compound & space group & system & method & result \\
\hline
monoclinic Hf-Ir-Zn compound HfIrZn11 & C2/m, #12 & Ir-193 Mossbauer data & r²SCAN & isomer shift against Ir metal (Ir) -0.49 mm/s \\
CaNiPtO4 & Imma & - & r2SCAN+U & energy of formation -1.6 eV/atom \\
AcAgOS & P4/nmm & - & r²SCAN & hole mass (harmonic mean over directions) 0.592 m_e \\
tetragonal terbium cobalt silicide TbCoSi & P4/nmm, #129 & - & r²SCAN & elastic constant (C11) 192 GPa; elastic constant (C12) 30.1 GPa; elastic constant (C13) 70.5 GPa; elastic constant (C33) 125 GPa; elastic constant (C44) 49.8 GPa; elastic constant (C66) 99.1 GPa \\
monoclinic Na2 Po6 U3 & C2/m, #12 & - & r2SCAN+rVV10 & mean Bader basin volume (Na) 10.2 Å³; mean Bader basin volume (U) 25.0 Å³; mean Bader basin volume (Po) 51.2 Å³ \\
monoclinic C17H19NO3 & P21, #4 & - & r2SCAN+rVV10 & distance to the next valence band 0.00 eV \\
cubic bismuth iridium selenide BiIrSe & P213, #198 & - & r2SCAN+rVV10 & bulk modulus 135 GPa \\
(11-20)-oriented rhombohedral Mg-Ni-In compound MgNi2In4 surface & R-3m, #166 & 10.7 Å thick & r²SCAN & work function 4.2 eV \\